{"formula": "BaSi₆", "sg": "Im3̄m", "xc": "r²SCAN", "remark": "metallic, and in good metals electrons carry most of the heat", "bulk over shear modulus": 5.20, "longitudinal sound speed [km/s]": 5.41, "transverse sound speed [km/s]": 2.12, "mean sound speed [km/s]": 2.40, "Debye temperature [K]": 255, "minimum lattice thermal conductivity [W/(m K)]": 0.68}
{"formula": "VCoRu2", "sg": "P4/mmm", "xc": "r²SCAN", "remark": "metallic, and in good metals electrons carry most of the heat", "bulk over shear modulus": 2.02, "longitudinal sound speed [km/s]": 6.52, "transverse sound speed [km/s]": 3.56, "mean sound speed [km/s]": 3.97, "Debye temperature [K]": 508, "minimum lattice thermal conductivity [W/(m K)]": 1.4}
{"formula": "Lu2Ge2O7", "sg": "P41212", "xc": "r²SCAN", "bulk over shear modulus": 2.28, "longitudinal sound speed [km/s]": 5.85, "transverse sound speed [km/s]": 3.08, "mean sound speed [km/s]": 3.44, "Debye temperature [K]": 440, "minimum lattice thermal conductivity [W/(m K)]": 1.2}
{"formula": "Sr2Ni3CuGe4", "sg": "P-4m2", "xc": "r²SCAN", "remark": "metallic, and in good metals electrons carry most of the heat", "bulk over shear modulus": 2.07, "longitudinal sound speed [km/s]": 4.75, "transverse sound speed [km/s]": 2.58, "mean sound speed [km/s]": 2.88, "Debye temperature [K]": 330, "minimum lattice thermal conductivity [W/(m K)]": 0.82}
{"formula": "ScSnTaO6", "sg": "P42nm", "xc": "r²SCAN", "bulk over shear modulus": 2.08, "longitudinal sound speed [km/s]": 7.15, "transverse sound speed [km/s]": 3.87, "mean sound speed [km/s]": 4.32, "Debye temperature [K]": 562, "minimum lattice thermal conductivity [W/(m K)]": 1.6}
{"formula": "Hf3CoSi3", "sg": "C2/m", "xc": "r²SCAN", "remark": "metallic, and in good metals electrons carry most of the heat", "bulk over shear modulus": 1.59, "longitudinal sound speed [km/s]": 5.53, "transverse sound speed [km/s]": 3.24, "mean sound speed [km/s]": 3.59, "Debye temperature [K]": 425, "minimum lattice thermal conductivity [W/(m K)]": 1.1}
{"formula": "RhGe₂", "sg": "C2/m", "xc": "r²SCAN", "remark": "metallic, and in good metals electrons carry most of the heat", "bulk over shear modulus": 1.98, "longitudinal sound speed [km/s]": 5.25, "transverse sound speed [km/s]": 2.89, "mean sound speed [km/s]": 3.22, "Debye temperature [K]": 379, "minimum lattice thermal conductivity [W/(m K)]": 0.96}
{"formula": "CuZnAuO₄", "sg": "Imma", "xc": "r²SCAN", "bulk over shear modulus": 3.29, "longitudinal sound speed [km/s]": 4.08, "transverse sound speed [km/s]": 1.89, "mean sound speed [km/s]": 2.13, "Debye temperature [K]": 271, "minimum lattice thermal conductivity [W/(m K)]": 0.80}
{"formula": "CeCoSb₂", "sg": "P4/nmm", "xc": "r²SCAN", "remark": "metallic, and in good metals electrons carry most of the heat", "bulk over shear modulus": 1.12, "longitudinal sound speed [km/s]": 3.72, "transverse sound speed [km/s]": 2.37, "mean sound speed [km/s]": 2.61, "Debye temperature [K]": 271, "minimum lattice thermal conductivity [W/(m K)]": 0.58}
{"formula": "La3YPt4", "sg": "P-1", "xc": "r²SCAN", "remark": "metallic, and in good metals electrons carry most of the heat", "bulk over shear modulus": 3.63, "longitudinal sound speed [km/s]": 3.43, "transverse sound speed [km/s]": 1.54, "mean sound speed [km/s]": 1.74, "Debye temperature [K]": 178, "minimum lattice thermal conductivity [W/(m K)]": 0.43}
{"formula": "VO₂", "sg": "C2/c", "xc": "r²SCAN+U", "bulk over shear modulus": 1.80, "longitudinal sound speed [km/s]": 7.30, "transverse sound speed [km/s]": 4.13, "mean sound speed [km/s]": 4.59, "Debye temperature [K]": 609, "minimum lattice thermal conductivity [W/(m K)]": 1.7, "observed": "VO2 (phase not stated): Debye temperature 700 K (powder, calorimetric, from heat capacity at 150 K, insulating phase)"}
{"formula": "Ca₂CuZn", "sg": "Amm2", "xc": "r²SCAN", "remark": "metallic, and in good metals electrons carry most of the heat", "bulk over shear modulus": 2.30, "longitudinal sound speed [km/s]": 4.08, "transverse sound speed [km/s]": 2.14, "mean sound speed [km/s]": 2.39, "Debye temperature [K]": 244, "minimum lattice thermal conductivity [W/(m K)]": 0.54}
{"formula": "K₂Sb₄S₇", "sg": "C2/c", "xc": "r²SCAN+rVV10", "bulk over shear modulus": 1.98, "longitudinal sound speed [km/s]": 3.19, "transverse sound speed [km/s]": 1.75, "mean sound speed [km/s]": 1.95, "Debye temperature [K]": 194, "minimum lattice thermal conductivity [W/(m K)]": 0.42}
{"formula": "Sc2NbGa3", "sg": "Cmmm", "xc": "r²SCAN", "remark": "metallic, and in good metals electrons carry most of the heat", "bulk over shear modulus": 1.97, "longitudinal sound speed [km/s]": 5.25, "transverse sound speed [km/s]": 2.89, "mean sound speed [km/s]": 3.22, "Debye temperature [K]": 369, "minimum lattice thermal conductivity [W/(m K)]": 0.91}
{"formula": "V₁₂AuSi₃", "sg": "Pmmm", "xc": "r²SCAN", "remark": "metallic, and in good metals electrons carry most of the heat", "bulk over shear modulus": 2.05, "longitudinal sound speed [km/s]": 6.48, "transverse sound speed [km/s]": 3.52, "mean sound speed [km/s]": 3.93, "Debye temperature [K]": 495, "minimum lattice thermal conductivity [W/(m K)]": 1.3}
{"formula": "β-ReCl₄", "sg": "P2/c", "xc": "r²SCAN+rVV10", "bulk over shear modulus": 1.42, "longitudinal sound speed [km/s]": 2.71, "transverse sound speed [km/s]": 1.63, "mean sound speed [km/s]": 1.81, "Debye temperature [K]": 187, "minimum lattice thermal conductivity [W/(m K)]": 0.40}
{"formula": "Fe₅Rh₄Pt", "sg": "P4/mmm", "xc": "r²SCAN", "remark": "metallic, and in good metals electrons carry most of the heat", "bulk over shear modulus": 3.69, "longitudinal sound speed [km/s]": 5.14, "transverse sound speed [km/s]": 2.29, "mean sound speed [km/s]": 2.59, "Debye temperature [K]": 323, "minimum lattice thermal conductivity [W/(m K)]": 0.95}
{"formula": "M-SmTaO₄", "xc": "r²SCAN", "bulk over shear modulus": 2.16, "longitudinal sound speed [km/s]": 5.46, "transverse sound speed [km/s]": 2.92, "mean sound speed [km/s]": 3.26, "Debye temperature [K]": 415, "minimum lattice thermal conductivity [W/(m K)]": 1.1}
{"formula": "Sr₅Mg₄Ga", "sg": "P4/mmm", "xc": "r²SCAN", "remark": "metallic, and in good metals electrons carry most of the heat", "bulk over shear modulus": 1.53, "longitudinal sound speed [km/s]": 3.86, "transverse sound speed [km/s]": 2.28, "mean sound speed [km/s]": 2.53, "Debye temperature [K]": 230, "minimum lattice thermal conductivity [W/(m K)]": 0.44}
{"formula": "ScPdIn", "sg": "P6̄2m", "xc": "r²SCAN", "remark": "metallic, and in good metals electrons carry most of the heat", "bulk over shear modulus": 3.03, "longitudinal sound speed [km/s]": 4.47, "transverse sound speed [km/s]": 2.14, "mean sound speed [km/s]": 2.40, "Debye temperature [K]": 267, "minimum lattice thermal conductivity [W/(m K)]": 0.67}
{"formula": "LaAg₇Al₅", "sg": "Imm2", "xc": "r²SCAN", "remark": "metallic, and in good metals electrons carry most of the heat", "bulk over shear modulus": 2.45, "longitudinal sound speed [km/s]": 4.51, "transverse sound speed [km/s]": 2.32, "mean sound speed [km/s]": 2.60, "Debye temperature [K]": 295, "minimum lattice thermal conductivity [W/(m K)]": 0.74}
{"formula": "K₂(H₆TeO₆)(SeO₄)", "sg": "C2/c", "xc": "r²SCAN", "bulk over shear modulus": 2.34, "longitudinal sound speed [km/s]": 3.70, "transverse sound speed [km/s]": 1.93, "mean sound speed [km/s]": 2.16, "Debye temperature [K]": 279, "minimum lattice thermal conductivity [W/(m K)]": 0.79}
{"formula": "SrPtSb₂", "sg": "P2₁/m", "xc": "r²SCAN+rVV10", "remark": "metallic, and in good metals electrons carry most of the heat", "bulk over shear modulus": 3.08, "longitudinal sound speed [km/s]": 3.53, "transverse sound speed [km/s]": 1.68, "mean sound speed [km/s]": 1.89, "Debye temperature [K]": 189, "minimum lattice thermal conductivity [W/(m K)]": 0.43}
{"formula": "Mg₅TiIn₂", "sg": "Amm2", "xc": "r²SCAN", "remark": "metallic, and in good metals electrons carry most of the heat", "bulk over shear modulus": 1.82, "longitudinal sound speed [km/s]": 4.82, "transverse sound speed [km/s]": 2.72, "mean sound speed [km/s]": 3.02, "Debye temperature [K]": 325, "minimum lattice thermal conductivity [W/(m K)]": 0.75}